Simulation summary

With DFT-r2SCAN, we obtain for Fe6Zn2C (Fm-3m) a unit cell volume of 412.2 Å³ and a number of formula units Z of 4.
Calculations on BNI (Aem2) with r2SCAN+rVV10 yield a unit cell volume (48 atoms) of 962.9 Å³.
Calculations on Tm2Pd2Pb (P4/mbm, no. 127) with DFT-PBE yield a cell volume (Z = 2) of 220.8 Å³ and a volume per atom of 22.08 Å³.
With WC, we obtain for NbW (R-3m, no. 166) a cell volume (hexagonal axes) of 102.1 Å³ and a number of atoms in the cell of 6.